Compound  Space group  Functional  Result
hexagonal Fe₃Al₂Si  P6₃/mmc  DFT-r2SCAN  conventional cell volume (Z = 2) 149.9 Å³
monoclinic AgZn₄Ga₅  C2/m  DFT-r2SCAN  conventional cell volume (20 atoms) 334.6 Å³; volume per atom 16.73 Å³
cementite-type Pd₃Si  -  LAK  conventional cell volume (Z = 4) 246.7 Å³
monoclinic Pd₂SnGe  P2₁/m  DFT-r2SCAN  conventional cell volume 143.2 Å³; number of formula units Z 2
tetragonal CeHfO₄  P-4m2  DFT-HSE06  conventional cell volume (Z = 1) 72.12 Å³
triclinic CoNiPt₂  P-1  EAM (force field)  conventional cell volume (8 atoms) 101.9 Å³
trigonal Ba₂RhAgIn₆  P-3m1  DFT-r2SCAN  conventional cell volume (10 atoms) 273.7 Å³; volume per atom 27.37 Å³
cubic MgPdPtAl  F-43m  DFT-r2SCAN  conventional cell volume 236.8 Å³; number of formula units Z 4
rhombohedral Ge₂AlTaO₆  R-3m  DFT-PBEsol  conventional cell volume (hexagonal axes) 354.6 Å³; number of atoms in the cell 30
trigonal Pd₆SiGe₂  P3  DFT-PBE  conventional cell volume 136.8 Å³; number of atoms in the cell 9
tetragonal Rh₁₀NiPt  I4/mmm  DFT-PBEsol  conventional cell volume 321.8 Å³; number of atoms in the cell 24; volume per atom 13.41 Å³
orthorhombic V₅CuB₆  Pmmn  DFT-r2SCAN  conventional cell volume 213.4 Å³; number of formula units Z 2
cubic AuMgCuZn  F-43m  DFT-PBEsol  conventional cell volume (16 atoms) 236.9 Å³; volume per atom 14.81 Å³
Mn7Al2O6  C2/m  PET-OMat-S (machine-learned potential)  conventional cell volume (Z = 2) 439.5 Å³
tetragonal Ba₃Sn₂O₇  I4/mmm  r2SCAN+rVV10  conventional cell volume 367.0 Å³; number of formula units Z 2
cubic NH₄At  P-43m  PET-MAD-S 1.6 (machine-learned potential)  conventional cell volume 87.98 Å³; number of formula units Z 1